Calculated properties

crystal	symmetry	method	energy above hull (E$_{hull}$) [meV atom⁻¹]	atomization energy per atom [eV per atom]	density of states at the Fermi level [per eV per atom]	unrenormalized Sommerfeld coefficient γ$_{0}$ [mJ/(mol K²)]	density [g/cm^3]
AgMgBa	Pnma	DFT-r2SCAN	17	2.40	0.76	5.37	4.82